When Cd<sub>4</sub>TeSe<sub>3</sub> (P-43m) is calculated with bond-order (force field), the volume of the conventional unit cell is 232.6 Å³, the number of formula units Z is 1 and the volume per atom is 29.08 Å³.
When NbInO<sub>2</sub>F<sub>2</sub> (Pna2<sub>1</sub>) is calculated with HSE06, the volume of the conventional unit cell (Z = 4) is 380.6 Å³ and the volume per atom is 15.86 Å³.
When Ni<sub>4</sub>Fe (Cmmm) is calculated with r²SCAN, the volume of the conventional unit cell (Z = 4) is 215.6 Å³.
We ran r²SCAN on CuNi<sub>9</sub>Zr<sub>2</sub> (P4/mmm) and found that its volume of the conventional unit cell is 145.6 Å³ and its number of formula units Z is 1.
We ran OFR2 on CsCl-type AlIr and found that its volume of the conventional unit cell is 26.70 Å³, its number of formula units Z is 1 and its volume per atom is 13.35 Å³.
When spinel TiMn<sub>2</sub>O<sub>4</sub> (Fd-3m) is calculated with PBEsol (remark: not the ground state), the volume of the conventional unit cell is 630.9 Å³ and the number of atoms in the cell is 56.
When Ta<sub>2</sub>CeBa<sub>2</sub>N<sub>6</sub> (I4/mmm) is calculated with r²SCAN, the volume of the conventional unit cell is 350.0 Å³ and the number of atoms in the cell is 22.
When ZnCuAuHf (F-43m) is calculated with optB86b-vdW, the volume of the conventional unit cell (Z = 4) is 256.8 Å³ and the volume per atom is 16.05 Å³.
We ran MACE-MPA-0 (machine-learned potential) on W<sub>2</sub>TaN<sub>3</sub> (P6<sub>3</sub>mc) and found that its volume of the conventional unit cell is 143.8 Å³ and its number of formula units Z is 2.
When Ga<sub>2</sub>Sr<sub>3</sub>O<sub>6</sub> (I4/mmm) is calculated with PBEsol, the volume of the conventional unit cell is 297.6 Å³ and the number of atoms in the cell is 22.
When face-centered cubic Co is calculated with r²SCAN, the volume of the conventional unit cell is 43.71 Å³, the number of atoms in the cell is 4 and the volume per atom is 10.93 Å³.
We ran PBEsol on AuPt (R-3m) and found that its volume of the conventional unit cell (hexagonal axes) is 96.58 Å³, its number of atoms in the cell is 6 and its volume per atom is 16.10 Å³.
We ran PET-MAD-S 1.6+D3(BJ) (machine-learned potential) on Sn<sub>5</sub>GeAs<sub>6</sub> (Cm) and found that its volume of the conventional unit cell is 655.7 Å³ and its number of atoms in the cell is 24.
We ran r²SCAN on Sc2Ni2Al (Immm) and found that its volume of the conventional unit cell is 159.9 Å³, its number of atoms in the cell is 10 and its volume per atom is 15.99 Å³.
When Ga<sub>5</sub>P<sub>4</sub>As (Imm2) is calculated with r²SCAN, the volume of the conventional unit cell is 414.4 Å³, the number of atoms in the cell is 20 and the volume per atom is 20.72 Å³.
When Y<sub>2</sub>BaS<sub>3</sub> (P-3m1) is calculated with PBEsol, the volume of the conventional unit cell (Z = 1) is 139.4 Å³.
When MgHg3S2Se2 (R3m) is calculated with r²SCAN, the volume of the conventional unit cell (hexagonal axes) is 647.3 Å³ and the number of atoms in the cell is 24.
When B20 MnSi (P2<sub>1</sub>3) is calculated with HSE06 (remark: doubtful), the volume of the conventional unit cell is 100.6 Å³, the number of formula units Z is 4 and the volume per atom is 12.58 Å³.
We ran r²SCAN on YTcRu (Cmcm) and found that its volume of the conventional unit cell is 431.0 Å³ and its number of formula units Z is 8.
When Al<sub>5</sub>GaP<sub>3</sub>As<sub>3</sub> (Cm) is calculated with GFN1-xTB (tight binding), the volume of the conventional unit cell (24 atoms) is 521.4 Å³.
When VZrSr<sub>2</sub>O<sub>6</sub> (P4/mmm) is calculated with PET-OMat-S (machine-learned potential), the volume of the conventional unit cell is 132.4 Å³ and the number of formula units Z is 1.
We ran r²SCAN+rVV10 on ErZrSbO5 (C2/m) and found that its volume of the conventional unit cell (32 atoms) is 425.9 Å³.
We ran r²SCAN+rVV10 on PbZrSi2O8 (C2/m) and found that its volume of the conventional unit cell is 537.6 Å³ and its number of formula units Z is 4.
We ran MACE-MPA-0 (machine-learned potential) on NiPdGe<sub>2</sub> (Pmn2<sub>1</sub>) and found that its volume of the conventional unit cell is 121.2 Å³ and its number of formula units Z is 2.